Simulation summary

AlYBa2Se5 (space group P-1), Al-on-Y antisite (Al_Y), in the growth that favours it most by r2SCAN+rVV10 with HSE06 band edges -> energy of formation for net charge +2 with the electron chemical potential at the VBM 0.67 eV, energy of formation for net charge +1 with the electron chemical potential at the VBM 0.21 eV, energy of formation for net charge 0 with the electron chemical potential at the VBM 0.52 eV, energy of formation for net charge -1 with the electron chemical potential at the VBM 3.44 eV, energy of formation for net charge -2 with the electron chemical potential at the VBM 6.55 eV
baddeleyite TiO2, H interstitial (H_i), in the growth that favours it most by r2SCAN with HSE06 band edges (remark: further charges may be stable) -> energy of formation for net charge +1 with the electron chemical potential at the VBM -1.62 eV, energy of formation for net charge 0 with the electron chemical potential at the VBM 1.82 eV, energy of formation for net charge -1 with the electron chemical potential at the VBM 5.76 eV
W7MoSe16 (space group P-6m2), Mo on W's site, site 3j at 0.5 0.5 0, in the growth that favours it most by r2SCAN+rVV10 with HSE06 band edges -> energy of formation for net charge 0 with the electron chemical potential at the VBM -0.02 eV
vysotskite (PdS) (space group P4_2/m), Li interstitial (Li_i), in the growth that favours it most by r2SCAN with HSE06 band edges -> energy of formation for net charge +1 with the electron chemical potential at the VBM -0.23 eV, energy of formation for net charge 0 with the electron chemical potential at the VBM 0.61 eV
Al2CaBa2P4 (space group C2/m), vacant Ca site (Va_Ca), in the growth that favours it most by r2SCAN+rVV10 with HSE06 band edges (remark: further charges may be stable) -> energy of formation for net charge +2 with the electron chemical potential at the VBM 1.69 eV, energy of formation for net charge +1 with the electron chemical potential at the VBM 2.15 eV, energy of formation for net charge 0 with the electron chemical potential at the VBM 2.57 eV, energy of formation for net charge -2 with the electron chemical potential at the VBM 3.90 eV
HfSnSi2O7 (space group C2), N on O's site, site 2b at 0 0.63 0.5, in the growth that favours it most by r2SCAN with HSE06 band edges (remark: further charges may be stable) -> energy of formation for net charge 0 with the electron chemical potential at the VBM 1.91 eV, energy of formation for net charge -1 with the electron chemical potential at the VBM 3.29 eV
InAgGeTe4 (space group I-4), vacant Ag site (Va_Ag), in the growth that favours it most by r2SCAN+rVV10 with HSE06 band edges -> energy of formation for net charge 0 with the electron chemical potential at the VBM 1.00 eV, energy of formation for net charge -1 with the electron chemical potential at the VBM 1.03 eV
AlYO3 (space group Pnma), Al-on-Y antisite (Al_Y), in the growth that favours it most by r2SCAN with HSE06 band edges -> energy of formation for net charge +2 with the electron chemical potential at the VBM 0.81 eV, energy of formation for net charge +1 with the electron chemical potential at the VBM 1.28 eV, energy of formation for net charge 0 with the electron chemical potential at the VBM 2.46 eV, energy of formation for net charge -1 with the electron chemical potential at the VBM 8.62 eV, energy of formation for net charge -2 with the electron chemical potential at the VBM 14.93 eV
Sr2Sn (space group Pnma), N on Sn's site, in the growth that favours it most by r2SCAN with HSE06 band edges -> energy of formation for net charge +1 with the electron chemical potential at the VBM 0.90 eV, energy of formation for net charge 0 with the electron chemical potential at the VBM 1.23 eV, energy of formation for net charge -1 with the electron chemical potential at the VBM 2.04 eV, energy of formation for net charge -2 with the electron chemical potential at the VBM 2.79 eV
chalcopyrite BeSiAs2 (space group I-42d), Be-site Al (Al_Be), in the growth that favours it most by r2SCAN with HSE06 band edges -> energy of formation for net charge +1 with the electron chemical potential at the VBM -0.27 eV, energy of formation for net charge 0 with the electron chemical potential at the VBM 1.35 eV
Bi4Au3Y3 (space group I-43d), Bi-site O (O_Bi), in the growth that favours it most by r2SCAN+rVV10 with HSE06 band edges (remark: further charges may be stable) -> energy of formation for net charge +1 with the electron chemical potential at the VBM 3.61 eV, energy of formation for net charge 0 with the electron chemical potential at the VBM 3.92 eV, energy of formation for net charge -1 with the electron chemical potential at the VBM 4.10 eV, energy of formation for net charge -2 with the electron chemical potential at the VBM 4.67 eV, energy of formation for net charge -3 with the electron chemical potential at the VBM 5.32 eV
GeSb4S7 (space group P2_1/m), Ge-site Ga (Ga_Ge), in the growth that favours it most by r2SCAN+rVV10 with HSE06 band edges (remark: further charges may be stable) -> energy of formation for net charge +1 with the electron chemical potential at the VBM 0.14 eV, energy of formation for net charge 0 with the electron chemical potential at the VBM 1.17 eV, energy of formation for net charge -1 with the electron chemical potential at the VBM 2.05 eV